Computed values

Nd2(C3H2O6)3·6H2O (space group R32) | r²SCAN+rVV10 | number of 5d electrons per neodymium atom in filled states 1.1 | Nd 5d-band center vs. VBM (occupied states) -3.98 eV | number of 1s electrons per hydrogen atom in filled states 0.4 | H 1s-band center vs. VBM (occupied states) -7.08 eV | number of 2p electrons per carbon atom in filled states 1.8 | C 2p-band center vs. VBM (occupied states) -6.07 eV